Simulation summary

## hexagonal Ni5Si (P-62m)
GGA-PBEsol results
unit-cell volume (6 atoms): 62.10 Å³

## TiSiN2O (Cm)
SevenNet-0+D3(BJ) (machine-learned potential) results
unit-cell volume (Z = 4): 261.8 Å³